DFT results

compound & symmetry & theory & elastic constant (C44) [GPa] & elastic constant (C55) [GPa] & elastic constant (C66) [GPa] & elastic constant (C14) [GPa] & elastic constant (C15) [GPa] & elastic constant (C16) [GPa] \\
\hline
Na2Co(SeO4)2·2H2O & P-1 & r2SCAN+U & 24.7 & 24.0 & 21.3 & 5.1 & -0.8 & -12.2 \\